First-principles data

When Ni₄Zn₉Zr₁₁ (space group Cmmm) is calculated with r²SCAN, the energy above hull is 5 meV/atom, the cohesive energy is 4.31 eV/atom, the states at Fermi level is 0.62 per eV per atom, the unenhanced Sommerfeld coefficient is 35.0 mJ/(mol K²) and the density is 7.24 g/cm³.
When Co₂PtTi₂ (space group P4/mbm) is calculated with r²SCAN, the energy above hull is 77 meV/atom, the cohesive energy is 5.39 eV/atom, the states at Fermi level is 0.54 per eV per atom, the unenhanced Sommerfeld coefficient is 6.35 mJ/(mol K²), the density is 10.1 g/cm³ and the formation energy with spin-orbit coupling is -0.487 eV/atom.
When P₂SSc₆ (space group P2₁/c) is calculated with r²SCAN, the energy above hull is 44 meV/atom, the cohesive energy is 4.99 eV/atom, the states at Fermi level is 0.87 per eV per atom, the unenhanced Sommerfeld coefficient is 18.36 mJ/(mol K²) and the density is 3.36 g/cm³.
We ran r²SCAN, harmonic, at constant volume on Al₅Ca₂F₁₉ (space group C2/m) and found that its harmonic heat capacity at 298 K by r2SCAN is 499 J/(mol K).